{"formula": "L21 Fe₂ZrSi", "xc": "HSE06", "calculated minimum direct band gap [eV]": 2.14, "calculated band gap with SOC [eV]": 2.07}
{"formula": "HgBeS₂", "sg": "Pna2₁", "case": "free holes", "xc": "HSE06 with spin–orbit coupling", "Seebeck coefficient at 600 K and a carrier concentration of 1e+18 cm⁻³ [uV/K]": 652, "Seebeck coefficient at 600 K and a carrier concentration of 1e+19 cm⁻³ [uV/K]": 455, "Seebeck coefficient at 600 K and a carrier concentration of 1e+20 cm⁻³ [uV/K]": 265, "Seebeck coefficient at 600 K and a carrier concentration of 1e+21 cm⁻³ [uV/K]": 115}
{"formula": "Sc₂ZrAgO", "sg": "P4/mmm", "xc": "r2SCAN", "electric field gradient Vzz at Sc [×10²¹ V/m²]": 1.72, "asymmetry parameter of the electric field gradient at Sc": 0.11, "Sc quadrupolar coupling constant CQ (absolute value) [MHz]": 9.16, "highest NQR transition frequency for Sc [MHz]": 1.96, "electric field gradient Vzz at Zr [×10²¹ V/m²]": -1.81, "asymmetry parameter of the electric field gradient at Zr": 0.00}
{"formula": "LaTlSeTe (112̄0)", "sg": "R3m", "case": "4.5 Å film", "xc": "rSCAN", "surface ionization potential (IP) [eV]": 5.19}
{"formula": "Fe₆Ga₂Al", "sg": "P3̄m1", "xc": "r2SCAN", "calculated E_gap [eV]": 0.00}
{"formula": "Ca₂CoAuN", "sg": "P4/mmm", "xc": "r2SCAN", "ħω_p [eV]": 3.69, "square root of the mean-square Fermi velocity [×10⁵ m/s]": 4.99, "ρ·λ [×10⁻¹⁶ Ω m²]": 19.1, "minimum plasma frequency [eV]": 3.45, "largest principal value of ωp [eV]": 4.13, "ρλ along the most favorable axis [×10⁻¹⁶ Ω m²]": 19.0}
{"formula": "TaOBr₂Cl", "sg": "C2/m", "case": "at 300 K", "xc": "r2SCAN+rVV10", "grain-interior phonon thermal conductivity parallel to a at 100 nm grain size [W/(m K)]": 0.46, "κL ∥ b (within one 100 nm grain) [W/(m K)]": 6.2, "intragranular κ_lat along the c axis (grain size 100 nm) [W/(m K)]": 0.39}
{"formula": "TiFeRuGe", "sg": "F4̄3m", "case": "at 600 K", "xc": "r2SCAN", "50% thermal conductivity accumulation frequency [cm-1]": 128, "90% thermal conductivity accumulation frequency [cm-1]": 245}